First-principles data

Ca2Fe3RuSi4 (P1), (10-1) slab by r2SCAN => γ_surf 1.51 J m-2
CaIn2Sb2 (P6_3/mmc), (10-10) slab by r²SCAN+rVV10 => γ_surf 0.65 J m-2
CeSn3 (Pm-3m), (110) slab, top layer a half-occupied layer of CeSn, then 2 Sn by r2SCAN => γ_surf 0.74 J m-2
NbCoCuIn (F-43m), (110) slab, 6.5 Å thin film by r²SCAN+rVV10 => γ_surf 2.11 J m-2
AcRh2Sn2 (P4/nmm), (104) slab by r2SCAN => γ_surf 1.19 J m-2
Gd2OSe2 (Pnma), (101) surface, ending in Se (out of GdSe2) over GdSe (out of GdSe2) and GdSe by r2SCAN => γ_surf 0.58 J m-2
HfWO4 (C2/m), (20-1) slab by r2SCAN => γ_surf 1.08 J m-2
Ta6Ru5Rh (C2/m), (100) slab, 12.5 Å thin film by PBEsol => γ_surf 3.11 J m-2
Zr3PtPd2Al3 (P-62m), (10-10) slab, 6.0 Å thin film by r2SCAN => γ_surf 2.00 J m-2
Mg3Y3CuGe2 (P-62m), (10-10) surface, 12.4 Å film by r²SCAN+D3(BJ) => γ_surf 1.52 J m-2
Pd7InGe2 (I4/mmm), (100) slab, 6.0 Å thin film by r2SCAN => γ_surf 1.33 J m-2
low-temperature Mn4Al11, (012) slab by r2SCAN => γ_surf 1.52 J m-2
HgP2 (Pna2_1), (100) slab, 14.7 Å thin film by HISS (remark: doubtful: it includes the strain energy of another functional's geometry) => γ_surf 0.40 J m-2
TlIn3S5 (C2/m), (100) slab, top layer TlS, then In by r2SCAN => γ_surf 0.37 J m-2
Co3Cu2Al8 (Cmmm), (110) slab, 13.1 Å thin film by PBEsol => γ_surf 1.56 J m-2
HfZrCS (R3m), (11-20) slab, 10.1 Å thin film by r2SCAN => γ_surf 2.43 J m-2
ZrPd8In7 (Pm-3m), (110) slab by r2SCAN => γ_surf 0.97 J m-2
Li7MgCu4Ge4 (P-43m), (111) slab by PBEsol => γ_surf 0.89 J m-2
Li12Ge2S5 (R-3m), (01-15) slab by r2SCAN (remark: may be polar) => γ_surf 0.65 J m-2
La5Au2 (C2/c), (100) slab by r2SCAN => γ_surf 0.86 J m-2
Al3O3(PO4) (R3m), (01-11) slab by r2SCAN (remark: may be polar) => γ_surf 1.89 J m-2
ordered In0.25Al0.75Sb (P-43m), (210) slab by r²SCAN+rVV10 => γ_surf 0.83 J m-2
olivine-type LiInSiO4, (101) slab by r2SCAN => γ_surf 1.08 J m-2
HfAu3 (Pmmn), (010) slab, top layer a half-occupied layer of Au, then HfAu by r2SCAN => γ_surf 1.40 J m-2